DFT results

| compound | space group | system | functional | atomic volume [Å³ per atom] |
|---|---|---|---|---|
| orthorhombic Ni2Lu2Ca3 | Cmmm, no. 65 | - | r2SCAN | 28 |
| monoclinic Ru3Mo3P2 | Pm, no. 6 | at p = 2 GPa | LDA | 14 |